{"compound": "sphalerite zinc selenide", "system": "Zn-site Ni", "method": "r²SCAN with HSE06 band edges", "remark": "further charges may be stable", "emission bandwidth at 300 K for hole capture by a center of charge -1 [eV]": 0.24}
{"compound": "sphalerite-type cadmium telluride", "system": "Cd-site Ru", "method": "hybrid DFT (HSE06)", "photoluminescence linewidth at 300 K for recombination of a conduction-band electron with the defect in charge state +1 [eV]": 0.29}
{"compound": "BaMgO2", "space_group": "#63", "system": "Mg vacancy", "method": "r²SCAN with HSE06 band edges", "photoluminescence linewidth at 300 K for recombination of a conduction-band electron with the defect in charge state -1 [eV]": 0.55}
{"compound": "rhombohedral barium titanate", "system": "interstitial H", "method": "DD-RSH-CAM", "remark": "further charges may be stable", "emission bandwidth at 300 K for hole capture by a center of charge 0 [eV]": 0.69}